Calculated properties

Q: What does r2SCAN give for ScZr4N in C2/c, monoclinic?
A: The number of electrons in occupied 3d states per Sc atom is 1.7, the normalized first moment of the occupied Sc 3d projected density of states about EF is -0.89 eV, the number of electrons in occupied 4d states per Zr atom is 2.9, the normalized first moment of the occupied Zr 4d projected density of states about EF is -1.47 eV, the number of electrons in occupied 2p states per N atom is 4.1 and the normalized first moment of the occupied N 2p projected density of states about EF is -4.75 eV.

Task: estimate the r²SCAN with HSE06 band edges result for ZnO(0001) contacted by CrP2 (remark: this method failed its lab check).
Answer: electron injection barrier 0.07 eV and hole injection barrier 2.43 eV

Q: What does r2SCAN give for Mn3VRh4 in Im-3m, cubic?
A: The E_f is -0.45 eV per atom.

Q: What does r2SCAN give for TaFeRu2 in P4/mmm, tetragonal?
A: The ρλ along the worst axis is 51.4 ×10⁻¹⁶ Ω m².

Task: estimate the r2SCAN result for Ti6VIr5 in Cmmm, orthorhombic.
Answer: elastic stiffness C11 347 GPa, elastic stiffness C12 179 GPa, elastic stiffness C13 183 GPa, elastic stiffness C22 352 GPa, elastic stiffness C23 179 GPa and elastic stiffness C33 294 GPa

Task: estimate the r2SCAN result for Zr4RuZn3 in P4/mmm, tetragonal.
Answer: cell volume per atom 18.1 A^3/atom

Task: estimate the HLE17 result for Cu2ZnBr4 in P-42m.
Answer: calculated VBM–CBM gap 2.58 eV

Task: estimate the r²SCAN+rVV10 result for Zn2TcBr8 in C2/m, monoclinic.
Answer: separation of the two highest valence bands in the VBM spin channel 0.01 eV

Q: What does r2SCAN give for NaBiCu2O4 in P4/nmm?
A: The E_f is -1.09 eV per atom.

Q: What does r2SCAN give for Ag5VO4F2 in Amm2, orthorhombic (remark: elastically unstable)?
A: The elastic stiffness C44 is 15.5 GPa, the elastic stiffness C55 is 6.3 GPa and the elastic stiffness C66 is -10.7 GPa.

Task: estimate the r²SCAN+U result for Co6O5F7 in P1, triclinic.
Answer: elastic stiffness C44 56.6 GPa, elastic stiffness C55 72.8 GPa, elastic stiffness C66 83.4 GPa, elastic stiffness C14 12.0 GPa, elastic stiffness C15 -15.5 GPa and elastic stiffness C16 12.5 GPa

Q: What does r²SCAN+rVV10 give for PdAu2Bi4 in C2/m, monoclinic?
A: The spectral width of the hyperbolic regime is 0.00 eV and the mean interband ε″ (800–2500 nm) is 59.